First-principles data

Task: estimate the PET-MAD-S 1.6 (machine-learned potential) result for Sn4SiGe3 (Cm).
Answer: unit-cell volume (16 atoms) 457.4 Å³

Q: What does r²SCAN give for GaSi2PO2N4 (P1)?
A: The unit-cell volume is 118.9 Å³ and the number of atoms in the cell is 10.

Q: What does PET-OMat-S (machine-learned potential) give for CaNiCu₂ (R3m, #160)?
A: The unit-cell volume (hexagonal axes) is 212.8 Å³ and the number of formula units Z is 3.

Task: estimate the Stillinger-Weber (force field) result for CdZn4S2Te3 (R3m).
Answer: unit-cell volume (hexagonal axes) 776.8 Å³ and number of atoms in the cell 30

Task: estimate the r²SCAN result for ahrensite (Fe₂SiO₄).
Answer: unit-cell volume 547.1 Å³ and number of formula units Z 8

Q: What does PET-OMat-S (machine-learned potential) give for EuMnO₂ (R-3m, #166) (remark: not the ground state)?
A: The unit-cell volume (hexagonal axes, 12 atoms) is 167.1 Å³.

Task: estimate the revTPSS result for TbInO₃ (P6₃cm, #185).
Answer: unit-cell volume 426.9 Å³ and number of formula units Z 6

Q: What does GGA-PBEsol give for alpha-cristobalite GeO₂ (P4₁2₁2, #92) (remark: doubtful)?
A: The unit-cell volume (12 atoms) is 178.3 Å³ and the volume per atom is 14.86 Å³.

Task: estimate the SevenNet-0 (machine-learned potential) result for TiMoCo₄Ag₂ (P-4m2, #115).
Answer: unit-cell volume 109.8 Å³ and number of atoms in the cell 8

Task: estimate the PET-MAD-S 1.6 (machine-learned potential) result for ScWO₄ (I4₁/a, #88).
Answer: unit-cell volume 265.3 Å³ and number of atoms in the cell 24

Q: What does MACE-MPA-0 (machine-learned potential) give for ErGa (Cmcm, #63)?
A: The unit-cell volume is 186.4 Å³ and the number of formula units Z is 4.

Q: What does r²SCAN give for Ti₁₃Rh₄Pt₁₅N₆ (Pm-3m, #221)?
A: The unit-cell volume (38 atoms) is 507.3 Å³ and the volume per atom is 13.35 Å³.

Task: estimate the PET-OMat-S (machine-learned potential) result for TaRu2Fe (Fm-3m).
Answer: unit-cell volume 235.5 Å³, number of formula units Z 4 and volume per atom 14.72 Å³

Task: estimate the HSE result for Ag2PbSnCl6 (R3).
Answer: unit-cell volume (hexagonal axes, 30 atoms) 872.1 Å³ and volume per atom 29.07 Å³

Q: What does PET-OMat-S (machine-learned potential) give for bcc Ti?
A: The unit-cell volume (2 atoms) is 34.48 Å³ and the volume per atom is 17.24 Å³.

Task: estimate the HSE12 result for WTiO₄ (Imm2, #44).
Answer: unit-cell volume 186.6 Å³ and number of formula units Z 2

Q: What does GGA-PBE give for PdNi₃SiGe₃ (Pm, #6)?
A: The unit-cell volume (8 atoms) is 114.4 Å³.

Task: estimate the GGA-PBEsol result for rock-salt LaS.
Answer: unit-cell volume (Z = 4) 195.5 Å³ and volume per atom 24.43 Å³

Q: What does GGA-PBEsol give for Zr₃TaC₂N₂ (R-3m, #166)?
A: The unit-cell volume (hexagonal axes) is 282.8 Å³ and the number of formula units Z is 3.

Task: estimate the PBE+D3 result for luzonite-type In₃GaAs₄ (P-43m, #215).
Answer: unit-cell volume 219.6 Å³ and number of formula units Z 1

Q: What does PET-MAD (a learned potential that was trained on r2SCAN), at its own relaxed structure and not DFT's give for TiCl₄ (P2₁/c, #14)?
A: The unit-cell volume (20 atoms) is 634.0 Å³.

Task: estimate the GGA-PBEsol result for Pt2Zn2Sn (P-3m1).
Answer: unit-cell volume (Z = 1) 87.41 Å³

Q: What does PET-OMat-S (machine-learned potential) give for TiMoVC₂ (R3m, #160)?
A: The unit-cell volume (hexagonal axes, Z = 3) is 168.3 Å³.

Q: What does r²SCAN give for Na₂CuBi (Cmcm, #63)?
A: The unit-cell volume is 409.3 Å³ and the number of formula units Z is 4.